Computed values

compound	symmetry	functional	electronic density of states near the Fermi level (within about 0.4 eV) [states/eV per atom]
Li2CaZrAs4	P4mm, no. 99	optB88-vdW	0.272